compound  space group  theory  result
MgZnO₂  Pm  rigid-ion Morse (force field)  unit cell volume 189.6 Å³; number of atoms in the cell 16
RuFeCoSi  F4̄3m  WC  unit cell volume (16 atoms) 187.9 Å³; volume per atom 11.74 Å³
Y₂GeCl₂  P3̄m1  rVV10  unit cell volume (5 atoms) 132.4 Å³; volume per atom 26.48 Å³
TlPb₇Cl₁₅  R3m  r²SCAN+rVV10  unit cell volume (hexagonal axes) 2064 Å³; number of formula units Z 3; volume per atom 29.91 Å³
Hf₂CrMn₃  R3̄m  DFT (PBEsol)  unit cell volume (hexagonal axes, 18 atoms) 248.3 Å³; volume per atom 13.79 Å³
Ga₄AsP₃  P4̄3m  PET-MAD-S 1.6 (machine-learned potential)  unit cell volume 166.8 Å³; number of atoms in the cell 8
Al5NP3As  Cm  GFN1-xTB (tight binding)  unit cell volume (Z = 2) 388.5 Å³
A15 Nb₃Pb  -  PBE0  unit cell volume (8 atoms) 151.3 Å³
BaBe2N2  I4/mcm  DFT (r2SCAN)  unit cell volume (20 atoms) 268.8 Å³; volume per atom 13.44 Å³
Al₃Ga₃As₄P₂  Cm  WC  unit cell volume (Z = 2) 534.4 Å³
Na₂O  P4₂/mnm  OFR2  unit cell volume (6 atoms) 96.34 Å³; volume per atom 16.06 Å³
SrPd₂As₂  I4/mmm  DFT (PBEsol)  unit cell volume 194.4 Å³; number of formula units Z 2
SbB₄As₃O₁₆  I4̄  r²SCAN+rVV10  unit cell volume (48 atoms) 555.4 Å³
LiPt₅Cu₃  P3̄m1  DFT (PBEsol)  unit cell volume (36 atoms) 488.5 Å³
Li2Zr2Rh2TlSb  I-42d  r²SCAN+rVV10  unit cell volume (32 atoms) 533.8 Å³
Ir2CuAl4  R-3m  HSEsol  unit cell volume (hexagonal axes) 301.1 Å³; number of formula units Z 3
CsNaZrF6  P312  DFT (PBEsol)  unit cell volume (Z = 1) 187.0 Å³; volume per atom 20.78 Å³
RbCrSe₂  R3̄m  OFR2  unit cell volume (hexagonal axes) 287.7 Å³; number of formula units Z 3
La₅Ir₁₉P₁₂  P6̄2m  DFT (PBEsol)  unit cell volume 558.7 Å³; number of atoms in the cell 36
stishovite (SiO₂)  P4₂/mnm  DFT (PBE)  unit cell volume (Z = 2) 48.33 Å³
TaVB  P4₂/mnm  DFT (r2SCAN)  unit cell volume (12 atoms) 152.5 Å³
CaPdCuGa  R3m  DFT (r2SCAN)  unit cell volume (hexagonal axes) 237.3 Å³; number of atoms in the cell 12
CaAg₂Al  Pnma  DFT (r2SCAN)  unit cell volume 336.8 Å³; number of atoms in the cell 16
CoRuSn₄  P4/mmm  DFT (PBEsol)  unit cell volume 120.3 Å³; number of atoms in the cell 6; volume per atom 20.05 Å³